* triclinic Ca5(AsO4)3F apatite: r2SCAN average net Bader charge per Ca atom 1.66 e, average net Bader charge per As atom 2.79 e, average net Bader charge per O atom -1.32 e, average net Bader charge per F atom -0.85 e
* orthorhombic Tb2TiO5: r2SCAN average net Bader charge per Tb atom 2.22 e, average net Bader charge per Ti atom 2.28 e, average net Bader charge per O atom -1.34 e
* thiospinel CoRh2S4: r2SCAN average net Bader charge per Co atom 0.87 e, average net Bader charge per Rh atom 0.63 e, average net Bader charge per S atom -0.54 e
* BaMgAu2Ga2 (P-3m1): r2SCAN average net Bader charge per Ba atom 1.31 e, average net Bader charge per Mg atom 1.61 e, average net Bader charge per Au atom -1.46 e, average net Bader charge per Ga atom 0.00 e
* LiCeOSe (P4/nmm): r2SCAN average net Bader charge per Li atom 0.87 e, average net Bader charge per Ce atom 2.03 e, average net Bader charge per O atom -1.33 e, average net Bader charge per Se atom -1.57 e
* Cs2LaNpSe4 (P-3m1): r2SCAN+rVV10 average net Bader charge per Cs atom 0.77 e, average net Bader charge per La atom 1.85 e, average net Bader charge per Np atom 1.81 e, average net Bader charge per Se atom -1.30 e
* LiBa2Pt (R3m): r2SCAN+rVV10 average net Bader charge per Li atom 0.83 e, average net Bader charge per Ba atom 0.72 e, average net Bader charge per Pt atom -2.28 e
* Sc2Ir2Ga3Al (Cm): r2SCAN average net Bader charge per Sc atom 1.63 e, average net Bader charge per Ir atom -2.37 e, average net Bader charge per Ga atom -0.03 e, average net Bader charge per Al atom 1.58 e
* Zn2WO4 (C2/c): r2SCAN+U average net Bader charge per Zn atom 0.78 e, average net Bader charge per W atom 3.12 e, average net Bader charge per O atom -1.17 e
* Zn2InGaO5 (P63/mmc): r2SCAN average net Bader charge per Zn atom 1.31 e, average net Bader charge per In atom 1.95 e, average net Bader charge per Ga atom 1.97 e, average net Bader charge per O atom -1.31 e
* TlAc3O3 (C2/m): r2SCAN+rVV10 average net Bader charge per Tl atom -1.52 e, average net Bader charge per Ac atom 2.00 e, average net Bader charge per O atom -1.49 e
* CsAuI2 (C2/m): r2SCAN+rVV10 average net Bader charge per Cs atom 0.82 e, average net Bader charge per Au atom -0.03 e, average net Bader charge per I atom -0.39 e
* NaLiPbO3 (C2/m): r2SCAN average net Bader charge per Na atom 0.87 e, average net Bader charge per Li atom 0.91 e, average net Bader charge per Pb atom 2.04 e, average net Bader charge per O atom -1.27 e
* Na3PaHf2S6 (C2/m): r2SCAN average net Bader charge per Na atom 0.86 e, average net Bader charge per Pa atom 2.02 e, average net Bader charge per Hf atom 1.94 e, average net Bader charge per S atom -1.42 e
* Ni3VSeS3 (R3m): r2SCAN average net Bader charge per Ni atom 0.48 e, average net Bader charge per V atom 1.37 e, average net Bader charge per Se atom -0.56 e, average net Bader charge per S atom -0.75 e
* CeEuP2 (R-3m): r2SCAN+rVV10 average net Bader charge per Ce atom 1.71 e, average net Bader charge per Eu atom 1.49 e, average net Bader charge per P atom -1.60 e